Computed values

r²SCAN shifted to the HSE06 gap run on NaAg(NO2)2 (space group Fdd2) finished: refractive index n along [100] at λ = 589 nm = 1.55, refractive index along the b axis at 589 nm = 2.00, refractive index along the c axis at 589 nm = 1.70
DFT (r2SCAN) run on CsLi6NbO6 (space group R-3m) finished: electric field gradient Vzz at Cs = -9.19 ×10²¹ V/m², η of the EFG at Cs = 0.00, abs(CQ) for Cs = 0.762 MHz, frequency of the uppermost Cs NQR line = 0.163 MHz, electric field gradient Vzz at Li = 0.23 ×10²¹ V/m², η of the EFG at Li = 0.36
rev-vdW-DF2 run on CoPtNi2 (space group I-4m2) finished: DOS within ~0.2 eV of EF = 1.289 states/eV per atom, ⟨vF⟩ = 2.574 10⁵ m/s, spin polarization near the Fermi level = -64.96 %, largest atomic spin magnetic moment = 1.756 Bohr magnetons
hybrid DFT (HSE06) run on o-HfO2 (space group Pca2_1), complex of magnesium substituting for hafnium and an oxygen vacancy defect (remark: the host may rearrange around Mg_Hf–v_O(+2)) finished: metastable (+2/+1) defect level above the top of the valence band = 1.55 eV, metastable (+2/+1) defect level below the bottom of the conduction band = 4.53 eV